First-principles data

Within MACE-MPA-0 (machine-learned potential), Nb2Si3C5 (space group P3m1, No. 156) is found to have a volume of the conventional unit cell of 119.7 Å³, a number of atoms in the cell of 10 and a volume per atom of 11.97 Å³.
antiperovskite Li3HTe was studied in r2SCAN, where its cell volume (5 atoms) equals 73.90 Å³.
Within PBEsol, ScAu2In (space group Fm-3m) is found to have a unit cell volume (Z = 4) of 298.9 Å³.
hexagonal CrH (space group P63/mmc) was studied in RPBE, where its unit-cell volume (4 atoms) equals 27.40 Å³.